With r2SCAN, we obtain for BaSr3Ti4O12 (I4mm) a B of 146 GPa.
Calculations on Pt5Y (P6/mmm, #191) with r2SCAN yield an E_f of -0.7 eV/atom.
Calculations on PtCo2Fe (P4/mmm, #123) with PBEsol yield a lowest zone-center optical phonon frequency (negative if imaginary) of 133.7 cm^-1.
With r2SCAN+rVV10, we obtain for ScLa2Sb3 (C2/m, #12) a mean energy of the filled antimony 5s states measured from the Fermi level of -8.69 eV, a Sb 5p orbital occupancy per atom of 3.8 and a mean energy of the filled antimony 5p states measured from the Fermi level of -1.89 eV.